As1 Au1 O4 [C2/c, No. 15]
functional: PBEsol
remark: doubtful: two programs disagree under PBEsol
formation enthalpy: -0.78 eV atom⁻¹

Mg1 Pt6 Rh1 [P4/mmm, No. 123]
functional: r2SCAN
modulus of rigidity: 86.6 GPa
Young's modulus (Y): 231 GPa
Poisson ratio (ν): 0.33
ρ: 17.8 g/cm3
K: 230 GPa
universal anisotropy: 0.30

zirconium silicate (ZrSiO4) [I41/amd, No. 141], complex formed by Al on the Si site and a H interstitial defect
functional: HSE06
net magnetic moment of the defect with charge +1: 1 μ_B
net magnetic moment of the defect with charge 0: 0 μ_B
net magnetic moment of the defect with charge -2: 0 μ_B

Te4 Ti3 [R-3m, No. 166]
functional: HSE06
calculated energy gap: 0.00 eV